Computed values

Calculations on cubic nickel orthotitanate in Fd-3m, No. 227 with r2SCAN+U yield a spontaneous magnetization of 0.64 T.
With DFT (r2SCAN), we obtain for monoclinic Ce5 P6 Y1 in C2/m, No. 12 a spontaneous magnetization of 0.17 T and a spin polarization at the Fermi level of 86 %.